Computed values

r²SCAN+rVV10 gives RbAgCdTe2 (I-4m2) an electric field gradient (EFG) V_zz at cadmium nuclei of -0.98 ×10²¹ V/m², a quadrupole asymmetry parameter for cadmium of 0.00, an electric field gradient (EFG) V_zz at tellurium nuclei of -11.3 ×10²¹ V/m² and a quadrupole asymmetry parameter for tellurium of 0.46.

r²SCAN gives Ba2Cu2O3 (C2/m) a static relative permittivity of 10.0.